First-principles data

Calculations on melt-quenched amorphous Ge49Te27Se24 with r2SCAN with HSE06's shift (remark: a learned potential made the glass) yield a n at 1550 nm of 4.326.
Calculations on melt-quenched amorphous Sb59Si8Te28Se5 with r2SCAN with HSE06's shift (remark: a learned potential made the glass) yield a n at 1550 nm of 5.285.
Calculations on amorphous Ga25As24Ge20Se31 with r2SCAN with HSE06's shift (remark: a learned potential made the glass) yield a n at 1550 nm of 3.660.